{"formula": "SrPdPtGa5", "sg": "Imm2", "xc": "r²SCAN", "imaginary part of the interband dielectric function at 3 eV": 9.1, "imaginary part of the interband dielectric function at 5 eV": 6.9}
{"formula": "Y3Te2S", "sg": "C2/m, #12", "xc": "r2SCAN+rVV10", "imaginary part of the interband dielectric function at 3 eV": 3.5, "imaginary part of the interband dielectric function at 5 eV": 7.2}
{"formula": "Li3Rh2Al4", "sg": "P-3m1, #164", "xc": "r²SCAN", "imaginary part of the interband dielectric function at 0.5 eV": 64, "imaginary part of the interband dielectric function at 0.75 eV": 38, "imaginary part of the interband dielectric function at 1 eV": 19, "imaginary part of the interband dielectric function at 1.25 eV": 12, "imaginary part of the interband dielectric function at 1.5 eV": 9.2, "imaginary part of the interband dielectric function at 2 eV": 7.1}
{"formula": "La3Cu4Ge4", "sg": "Immm, #71", "xc": "r²SCAN", "imaginary part of the interband dielectric function at 3 eV": 12, "imaginary part of the interband dielectric function at 5 eV": 8.7}